DFT results

Within the learned potential PET-MAD, at its own relaxed structure and not DFT's, LaAl4Si3 in P-1 is found to have an equilibrium volume predicted by a machine-learned interatomic potential of 20.61 A^3/atom, a MLIP formation energy (MLIP-relaxed structures) of -0.217 eV per atom and an energy relative to competing phases from a machine-learning potential at its own optimized geometries of 76 meV atom⁻¹.

Within GGA-PBEsol, SrCaF4 in P4/mmm (-3% biaxial strain in the (001) plane) is found to have a CBM effective mass of 0.59 m0.

Within r²SCAN, hexagonal Al$_3$Be$_2$Hf$_3$Ni in P$\bar{6}$2m is found to have a formation energy per atom of -0.5 eV per atom.

Within r2SCAN+rVV10, electron self-trapping in monoclinic Ag$_2$CdSSe$_3$Si in Cm (remark: no self-trapped carrier was found) is found to have a polaron self-trapping energy of 0.00 eV.

Within PET-MAD-S 1.6 (machine-learned potential), monoclinic AlCd$_2$Ir$_2$Sn$_3$ in Cm is found to have a G$_{VRH}$ of 43.04 GPa, a modulus of elasticity (Hill average) of 113.1 GPa, a highest Γ-point phonon frequency of the simulation cell of 263.0 cm-1, an energy relative to the composition-weighted average of CdIrSn$_2$ and CdIrAl$_2$ in their Cmcm forms of -2.035 meV atom⁻¹, a Poisson's ratio (Voigt–Reuss–Hill average) of 0.313 and a longitudinal wave speed c$_L$ in a polycrystal of 3.898 km/s.

Within HSE06 + SOC, positive charge carriers (holes) in tetragonal Ga$_2$SnTe in I$\bar{4}$2d is found to have a Seebeck coefficient α for a doping density of 1e+18/cm³ at 600 K of 512 μV K⁻¹, a Seebeck coefficient α for a doping density of 1e+19/cm³ at 600 K of 321 μV K⁻¹, a Seebeck coefficient α for a doping density of 1e+20/cm³ at 600 K of 151 μV K⁻¹ and a Seebeck coefficient α for a doping density of 1e+21/cm³ at 600 K of 63 μV K⁻¹.

monoclinic bismuth manganite in Cc was studied in r2SCAN+U, where its magnetic moment per atom equals 0.8 μB/atom. Measurements on BiMnO3 (monoclinic perovskite, C2/c) find a saturation moment per atom of 0.72 μB.

Within r2SCAN+rVV10, monoclinic C$_4$H$_2$N$_2$NiO$_5$S in P2$_1$ is found to have a Ni 3d PDOS per atom integrated over occupied states of 8.2, an occupied Ni 3d band centre relative to the VBM of -1.32 eV, a C 2p PDOS per atom integrated over occupied states of 2.2, an occupied C 2p band centre relative to the VBM of -6.59 eV, an O 2p PDOS per atom integrated over occupied states of 4.8 and an occupied O 2p band centre relative to the VBM of -3.82 eV.

Within r²SCAN, LN-type zinc metatitanate is found to have a total (electronic + ionic) dielectric constant of 34. In experiments on ZnTiO3 (ilmenite, R-3), the static permittivity is 21 (ceramic, microwave, about 10 GHz).

tetragonal rubidium copper trifluoride in I4/mcm (T/K = 300) was studied in r²SCAN, where its median MFP of heat-carrying phonons equals 5.9 nm, its median group velocity v$_g$ of the heat carriers equals 2.3 km/s and its median relaxation time τ of the heat carriers equals 2.8 ps.

monoclinic LiO$_4$RbZn$_3$ in Cm was studied in r²SCAN, where its cell volume per atom equals 13 A^3/atom.

Within r²SCAN, monoclinic Cu$_2$La$_3$Sn$_4$ in C2/m is found to have a formation energy per atom of -0.7 eV per atom.

Within r²SCAN, rhombohedral F$_6$Na$_2$PuTl in R3 is found to have a magnetic moment per atom of 0.5 μB/atom.

Within GGA-PBEsol, orthorhombic KNaO$_6$Ta$_2$ in Amm2 (remark: doubtful) is found to have an orientationally averaged effective hole mass (harmonic average) of 1.529 m0.

tetragonal As$_2$Sr$_4$Te in I$\bar{4}$2d was studied in HSE06, where its calculated bandgap energy equals 2.2 eV.

Within HSE06, monoclinic CrFe$_3$Pd$_6$ in P2$_1$/m is found to have a calculated bandgap energy of 0.0 eV.

Within r²SCAN, hexagonal BiP$_2$Sc$_3$ in P6$_3$/mmc is found to have a density of states at the Fermi level with spin-orbit coupling of 0.39 per eV per atom.

monoclinic NaS$_2$TlZn in C2/m (lattice parameters set to NaTlCdS$_2$ values) was studied in GW (G₀W₀@HSE06), where its calculated lowest direct band-gap energy E$_{dir}$ equals 2.580 eV.

Within r²SCAN, the (310) surface of TiIr2 in C2/m is found to have a vacuum work function of 4.9 eV.

orthorhombic CaO$_4$Rh$_2$ in Pnma was studied in r2SCAN + SOC (remark: The undoped crystal's own electrons and holes change the coefficient by 10 μV/K or more up to 10¹⁹ per cm³ at 900 K, and the second set's often at heavier doping and lower temperature too. Those values, of which some even have their sign reversed, hang on the gap, and on giving electrons and holes the same relaxation time. r2SCAN usually makes a gap too narrow. HSE06 gives these bands a gap of 2.76 eV; The holes are so heavy that they may hop rather than move in bands, which the calculation assumes), where its Seebeck coefficient at zero doping and 900 K with 1/τ(E) ∝ DOS(E) equals -678 μV K⁻¹.

Within r2SCAN+rVV10, monoclinic InCmCl$_6$ in C2 is found to have an In-site V$_{zz}$ of -1.02 ×10²¹ V/m², an EFG asymmetry parameter η at the In site of 0.20, an In quadrupolar coupling magnitude of 19.0 MHz and a position of the highest-frequency peak in the indium NQR spectrum of 3.16 MHz.

Within GGA-PBEsol, orthorhombic BaLaO$_8$RuSr$_2$Zn in Amm2 is found to have a cell volume per atom of 14 A^3/atom.

Within r²SCAN, rhombohedral CaNbO$_3$ in R$\bar{3}$c is found to have a cell volume per atom of 12 A^3/atom.

Ga2SbOCl7 in P21/m was studied in r2SCAN+rVV10, where its modulus of rigidity (G) equals 6.4 GPa, its modulus of elasticity equals 16.0 GPa, its Poisson coefficient equals 0.25, its mass density equals 3.00 g/cc, its bulk modulus (K) equals 10.2 GPa and its universal anisotropy index A^U equals 0.75.